{"compound": "C3H3S2Br", "space_group": "P21/m", "method": "r²SCAN+D4", "unit cell volume [Å³]": 288.2, "number of atoms in the cell": 18}
{"compound": "Zn3SeTe2", "space_group": "Imm2", "method": "MS-B86bl", "unit cell volume [Å³]": 322.5, "number of atoms in the cell": 12, "volume per atom [Å³]": 26.87}
{"compound": "UPtGa5", "space_group": "P4/mmm", "method": "r2SCAN", "unit cell volume (Z = 1) [Å³]": 128.7}
{"compound": "LaHf4Se8", "space_group": "R-3m", "method": "r²SCAN+rVV10", "unit cell volume (hexagonal axes) [Å³]": 1018, "number of formula units Z": 3}
{"compound": "LiCd2GaS4", "space_group": "I-42m", "method": "SevenNet-0 (machine-learned potential)", "unit cell volume [Å³]": 373.8, "number of formula units Z": 2}
{"compound": "AsSb3Se2Te4", "space_group": "R3m", "method": "MACE-MPA-0+D3(BJ) (machine-learned potential)", "unit cell volume (hexagonal axes, Z = 3) [Å³]": 850.1}
{"compound": "Sr2Au4Ge3Sb", "space_group": "P-4m2", "method": "r2SCAN", "unit cell volume (10 atoms) [Å³]": 226.0}
{"compound": "BeZn6Te7", "space_group": "R3", "method": "HSE06", "unit cell volume (hexagonal axes, 42 atoms) [Å³]": 1173, "volume per atom [Å³]": 27.92}
{"compound": "Th3Ge2", "space_group": "P4/mbm", "method": "r²SCAN+SOC", "unit cell volume (Z = 2) [Å³]": 266.1, "volume per atom [Å³]": 26.61}
{"compound": "CeNi2Ga2", "space_group": "I4/mmm", "method": "PBEsol", "unit cell volume [Å³]": 163.2, "number of formula units Z": 2}
{"compound": "delta3-MoN", "method": "LDA", "unit cell volume [Å³]": 154.6, "number of formula units Z": 8, "volume per atom [Å³]": 9.660}
{"compound": "SbTe2", "space_group": "C2/m", "method": "SevenNet-0+D3(BJ) (machine-learned potential)", "unit cell volume [Å³]": 747.7, "number of atoms in the cell": 24}
{"compound": "CrMoO4", "space_group": "P21/c", "method": "r²SCAN+U", "unit cell volume (Z = 2) [Å³]": 127.2}
{"compound": "hP12-WB2", "space_group": "P63/mmc", "method": "PBEsol", "unit cell volume (Z = 4) [Å³]": 108.8}
{"compound": "TlIO3", "space_group": "R3m", "method": "r2SCAN", "unit cell volume (hexagonal axes) [Å³]": 278.4, "number of atoms in the cell": 15}
{"compound": "BaMg2Sb2", "space_group": "P-3m1", "method": "r2SCAN", "unit cell volume [Å³]": 162.8, "number of formula units Z": 1}